First-principles data

HSE06 hybrid DFT predicts that P on La's site in amorphous La2Si2O7 (mean over sites) (remark: this method missed its lab check; a learned potential made the glass; often inside a band) has a vertical level above valence band (charge +1 to +2) of 0.00 eV and a vertical level below conduction band (charge +1 to +2) of 5.84 eV. HSE06 hybrid DFT gives tin incorporated on the zirconium site in amorphous O₆₆.₆₇Zr₃₃.₃₃ (site-averaged) (remark: this method missed its lab check; a learned potential made the glass) a vertical level above valence band (charge -1 to 0) of 2.73 eV, a vertical level below conduction band (charge -1 to 0) of 2.47 eV, a vertical level above valence band (charge -1 to -2) of 4.72 eV, a vertical level below conduction band (charge -1 to -2) of 0.49 eV, a vertical level above valence band (charge -2 to -1) of 1.84 eV and a vertical level below conduction band (charge -2 to -1) of 3.37 eV. HSE06 hybrid DFT gives hafnium incorporated on the silicon site in amorphous Si₄₀N₄₀O₂₀ (site-averaged) (remark: this method missed its lab check in oxides; a learned potential made the glass) a vertical level above valence band (charge -1 to 0) of 2.51 eV and a vertical level below conduction band (charge -1 to 0) of 2.07 eV. HSE06 hybrid DFT predicts that hydrogen incorporated on the oxygen site in amorphous O₆₆.₆₇Si₃₃.₃₃ (site-averaged) (remark: this method missed its lab check; a learned potential made the glass; HSE06 spreads holes too much in silica; only 1 of 6 sites gave a value) has a vertical level above valence band (charge +1 to 0) of 6.15 eV and a vertical level below conduction band (charge +1 to 0) of 1.42 eV. HSE06 hybrid DFT gives interstitial O in amorphous MgAl2O4 (mean over sites) (remark: this method missed its lab check; a learned potential made the glass) a vertical level above valence band (charge +1 to 0) of 3.10 eV, a vertical level below conduction band (charge +1 to 0) of 2.10 eV, a vertical level above valence band (charge -1 to -2) of 4.03 eV and a vertical level below conduction band (charge -1 to -2) of 1.18 eV. HSE06 hybrid DFT gives a silver interstitial in amorphous O₆₆.₆₇Te₃₃.₃₃ (site-averaged) (remark: this method missed its lab check; a learned potential made the glass) a vertical level above valence band (charge +2 to +1) of 1.51 eV, a vertical level below conduction band (charge +2 to +1) of 2.43 eV, a vertical level above valence band (charge 0 to +1) of 1.02 eV, a vertical level below conduction band (charge 0 to +1) of 2.90 eV, a vertical level above valence band (charge 0 to -1) of 3.06 eV and a vertical level below conduction band (charge 0 to -1) of 0.86 eV. HSE06 hybrid DFT predicts that F on O's site in amorphous GeO2 (mean over sites) (remark: this method missed its lab check; a learned potential made the glass) has a vertical level above valence band (charge 0 to +1) of 1.62 eV and a vertical level below conduction band (charge 0 to +1) of 3.60 eV. HSE06 hybrid DFT gives a gold interstitial in amorphous O₇₁.₄₃Ta₂₈.₅₇ (site-averaged) (remark: this method missed its lab check; a learned potential made the glass) a vertical level above valence band (charge +3 to +2) of 3.45 eV, a vertical level below conduction band (charge +3 to +2) of 1.43 eV, a vertical level above valence band (charge +2 to +1) of 3.03 eV, a vertical level below conduction band (charge +2 to +1) of 1.86 eV, a vertical level above valence band (charge +1 to +2) of 0.17 eV and a vertical level below conduction band (charge +1 to +2) of 4.72 eV.